Crystal  Space group  Theory  Maximum TSM electromechanical coupling k² [%]  max. e31,f (clamped film) [C/m²]  Largest piezoelectric energy harvesting (PEH) figure of merit [GPa]
BeCN2  Cm, no. 8  r2SCAN+rVV10 and r2SCAN  2.7  0.45  3.8
ordered CuAlTe1.5S0.5  C2, no. 5  r2SCAN+rVV10 and r2SCAN  0.1  0.05  0
Ga6La4O15  Ima2, no. 46  r2SCAN  9.3  1.28  7.9
LaTiTaO6  C2  r2SCAN  0.1  0.26  0.25